First-principles data

When CuCoGaO4 [Imma] (at 600 K) is calculated with r2SCAN+U, the phonon thermal conductivity along the a axis is 13 W/(m K), the lattice thermal conductivity along the b axis is 12 W/(m K) and the phonon thermal conductivity parallel to c is 13 W/(m K).
When O3-sodium chromite [R-3m, #166] (300 K) is calculated with r2SCAN+U, the lattice component of thermal conductivity (κ_l) is 25 W/(m K), the κ_L (isotopically pure) is 25 W/(m K), the κ_L at 100 nm grain size is 18 W/(m K), the lattice contribution to the thermal diffusivity is 7.9 mm²/s, the isochoric heat capacity per unit volume is 3.10 MJ/(m³ K) and the C_v-weighted anharmonic phonon linewidth as % of frequency is 0.99.
We ran DFT-r2SCAN on CuRuTeO6 [C2/c] (at 600 K) and found that its phonon thermal conductivity along the a axis is 3.0 W/(m K), its lattice thermal conductivity along the b axis is 3.1 W/(m K) and its phonon thermal conductivity parallel to c is 1.8 W/(m K).
We ran r2SCAN+rVV10 on CdSnSbAs [Cc, #9] (300 K) and found that its lattice component of thermal conductivity (κ_l) is 5.0 W/(m K), its κ_L (isotopically pure) is 5.1 W/(m K), its κ_L at 100 nm grain size is 2.2 W/(m K), its lattice contribution to the thermal diffusivity is 3.9 mm²/s, its isochoric heat capacity per unit volume is 1.28 MJ/(m³ K) and its C_v-weighted anharmonic phonon linewidth as % of frequency is 1.8.
When SrAl2(P2O7)2 [P-1, #2] (300 K) is calculated with DFT-r2SCAN, the phonon thermal conductivity along the a axis is 4.8 W/(m K), the lattice thermal conductivity along the b axis is 4.8 W/(m K) and the phonon thermal conductivity parallel to c is 2.9 W/(m K).
We ran DFT-r2SCAN on Ba3Er2Cu2PtO10 [C2/m, #12] (600 K) and found that its phonon thermal conductivity along the a axis is 2.0 W/(m K), its lattice thermal conductivity along the b axis is 2.3 W/(m K) and its phonon thermal conductivity parallel to c is 2.1 W/(m K).
When Y2SiO4(CO3) [P-1, #2] (600 K) is calculated with DFT-r2SCAN, the lattice component of thermal conductivity (κ_l) is 2.5 W/(m K), the κ_L (isotopically pure) is 2.5 W/(m K), the κ_L at 100 nm grain size is 2.2 W/(m K), the lattice contribution to the thermal diffusivity is 0.81 mm²/s, the isochoric heat capacity per unit volume is 3.12 MJ/(m³ K) and the C_v-weighted anharmonic phonon linewidth as % of frequency is 3.2.
When LaScSe3 [Pnma, #62] (600 K) is calculated with r2SCAN+rVV10, the phonon thermal conductivity along the a axis is 0.73 W/(m K), the lattice thermal conductivity along the b axis is 1.3 W/(m K) and the phonon thermal conductivity parallel to c is 0.72 W/(m K).
When YAlCO [P63mc, #186] (600 K) is calculated with DFT-r2SCAN, the lattice component of thermal conductivity (κ_l) is 8.9 W/(m K), the κ_L (isotopically pure) is 8.9 W/(m K), the κ_L at 100 nm grain size is 5.9 W/(m K), the lattice contribution to the thermal diffusivity is 3.1 mm²/s, the isochoric heat capacity per unit volume is 2.86 MJ/(m³ K) and the C_v-weighted anharmonic phonon linewidth as % of frequency is 3.0.
When Ba3YRhO6 [R-3c, #167] (300 K) is calculated with DFT-r2SCAN, the lattice component of thermal conductivity (κ_l) is 6.0 W/(m K), the κ_L (isotopically pure) is 6.0 W/(m K), the κ_L at 100 nm grain size is 4.1 W/(m K), the lattice contribution to the thermal diffusivity is 2.7 mm²/s, the isochoric heat capacity per unit volume is 2.19 MJ/(m³ K) and the C_v-weighted anharmonic phonon linewidth as % of frequency is 1.7.
When Sr3Rh2O6 [R-3c, #167] (300 K) is calculated with DFT-r2SCAN, the phonon thermal conductivity along the a axis is 3.9 W/(m K), the lattice thermal conductivity along the b axis is 3.9 W/(m K) and the phonon thermal conductivity parallel to c is 6.9 W/(m K).
We ran r2SCAN+U on Ba3MnSn2O9 [P-3m1, #164] (300 K) and found that its lattice component of thermal conductivity (κ_l) is 6.8 W/(m K), its κ_L (isotopically pure) is 6.9 W/(m K), its κ_L at 100 nm grain size is 4.4 W/(m K), its lattice contribution to the thermal diffusivity is 2.7 mm²/s, its isochoric heat capacity per unit volume is 2.56 MJ/(m³ K) and its C_v-weighted anharmonic phonon linewidth as % of frequency is 2.1.
We ran DFT-r2SCAN on Ba3Ca2Si2N6 [C2/c] (at 600 K) and found that its lattice component of thermal conductivity (κ_l) is 1.5 W/(m K), its κ_L (isotopically pure) is 1.5 W/(m K), its κ_L at 100 nm grain size is 1.3 W/(m K), its lattice contribution to the thermal diffusivity is 0.69 mm²/s, its isochoric heat capacity per unit volume is 2.22 MJ/(m³ K) and its C_v-weighted anharmonic phonon linewidth as % of frequency is 3.7.
When lithium hexafluoroferrate [Pna21, #33] (300 K) is calculated with r2SCAN+U, the phonon thermal conductivity along the a axis is 1.6 W/(m K), the lattice thermal conductivity along the b axis is 2.1 W/(m K) and the phonon thermal conductivity parallel to c is 2.3 W/(m K).
When Mg2VF6 [P42/mnm] (at 300 K) is calculated with r2SCAN+U, the phonon thermal conductivity along the a axis is 13 W/(m K), the lattice thermal conductivity along the b axis is 13 W/(m K) and the phonon thermal conductivity parallel to c is 17 W/(m K).
When Bi2FeAlO6 [R3, #146] (300 K) is calculated with r2SCAN+U, the phonon thermal conductivity along the a axis is 3.4 W/(m K), the lattice thermal conductivity along the b axis is 3.4 W/(m K) and the phonon thermal conductivity parallel to c is 3.4 W/(m K).
We ran r2SCAN+rVV10 on Sr3Ca5Te8 [R-3m] (at 300 K) and found that its lattice component of thermal conductivity (κ_l) is 5.8 W/(m K), its κ_L (isotopically pure) is 5.9 W/(m K), its κ_L at 100 nm grain size is 3.7 W/(m K), its lattice contribution to the thermal diffusivity is 4.8 mm²/s, its isochoric heat capacity per unit volume is 1.19 MJ/(m³ K) and its C_v-weighted anharmonic phonon linewidth as % of frequency is 1.3.
When VF2 [P42/mnm] (at 600 K) is calculated with r2SCAN+U, the phonon thermal conductivity along the a axis is 5.0 W/(m K), the lattice thermal conductivity along the b axis is 5.0 W/(m K) and the phonon thermal conductivity parallel to c is 8.1 W/(m K).
When Ba3GeS5 [I4/mcm, #140] (300 K) is calculated with r2SCAN+rVV10, the phonon thermal conductivity along the a axis is 0.75 W/(m K), the lattice thermal conductivity along the b axis is 0.75 W/(m K) and the phonon thermal conductivity parallel to c is 0.85 W/(m K).
We ran DFT-r2SCAN on CsSmO2 [P63/mmc, #194] (300 K) and found that its phonon thermal conductivity along the a axis is 7.0 W/(m K), its lattice thermal conductivity along the b axis is 7.0 W/(m K) and its phonon thermal conductivity parallel to c is 4.1 W/(m K).
We ran DFT-r2SCAN on CaSnS3 [R-3] (at 600 K) and found that its phonon thermal conductivity along the a axis is 2.0 W/(m K), its lattice thermal conductivity along the b axis is 2.0 W/(m K) and its phonon thermal conductivity parallel to c is 1.8 W/(m K).
We ran DFT-r2SCAN on K2Zr(BO3)2 [R-3m, #166] (300 K) and found that its lattice component of thermal conductivity (κ_l) is 4.0 W/(m K), its κ_L (isotopically pure) is 4.0 W/(m K), its κ_L at 100 nm grain size is 3.3 W/(m K), its lattice contribution to the thermal diffusivity is 1.8 mm²/s, its isochoric heat capacity per unit volume is 2.20 MJ/(m³ K) and its C_v-weighted anharmonic phonon linewidth as % of frequency is 2.9.
When tetragonal LaOF [P4/nmm] (at 300 K) is calculated with DFT-r2SCAN, the lattice component of thermal conductivity (κ_l) is 7.2 W/(m K), the κ_L (isotopically pure) is 7.2 W/(m K), the κ_L at 100 nm grain size is 5.2 W/(m K), the lattice contribution to the thermal diffusivity is 3.2 mm²/s, the isochoric heat capacity per unit volume is 2.24 MJ/(m³ K) and the C_v-weighted anharmonic phonon linewidth as % of frequency is 2.4.
We ran r2SCAN+U on Na2CoGeO4 [Pmn21, #31] (300 K) and found that its lattice component of thermal conductivity (κ_l) is 9.7 W/(m K), its κ_L (isotopically pure) is 9.8 W/(m K), its κ_L at 100 nm grain size is 6.4 W/(m K), its lattice contribution to the thermal diffusivity is 4.0 mm²/s, its isochoric heat capacity per unit volume is 2.44 MJ/(m³ K) and its C_v-weighted anharmonic phonon linewidth as % of frequency is 1.7.